Calculated properties

* YNi4B [P6/mmm]: PET-OMAD-S (machine-learned potential) volume of the unit cell (Z = 2) 143.8 Å³
* Cu3Al [Pmm2]: r²SCAN volume of the unit cell (4 atoms) 48.57 Å³
* ScIn3N4 [P3m1]: GGA-PBEsol volume of the unit cell 120.5 Å³, number of formula units Z 1
* Ni5SnS [P4/mmm]: r²SCAN volume of the unit cell 85.47 Å³, number of formula units Z 1, volume per atom 12.21 Å³
* MgNi2F6 [P42/mnm]: r2SCAN+rVV10 volume of the unit cell (Z = 2) 195.7 Å³
* Ni [Fm-3m]: GGA-PBE volume of the unit cell 43.58 Å³, number of atoms in the cell 4
* anti-K2NiF4-type K4OBr2: r2SCAN+D4 volume of the unit cell (14 atoms) 431.6 Å³
* LaRhH3 [Pm-3m]: r²SCAN volume of the unit cell (Z = 1) 54.40 Å³, volume per atom 10.88 Å³